First-principles data

Calculations on CoPd2 in C2/m with DFT-r2SCAN yield a main component Vzz of the EFG tensor at Co of 1.07 ×10²¹ V/m², a quadrupole asymmetry parameter for cobalt of 0.08, a Co quadrupolar coupling constant CQ (absolute value) of 10.9 MHz and a highest-frequency Co NQR line of 2.32 MHz.
Calculations on SrCa2ZnSe4 in Cmcm with r2SCAN+rVV10 yield a main component Vzz of the EFG tensor at Sr of -2.56 ×10²¹ V/m², a quadrupole asymmetry parameter for strontium of 0.08, a Sr quadrupolar coupling constant CQ (absolute value) of 18.9 MHz, a highest-frequency Sr NQR line of 3.15 MHz, a main component Vzz of the EFG tensor at Ca of 1.54 ×10²¹ V/m² and a quadrupole asymmetry parameter for calcium of 0.04.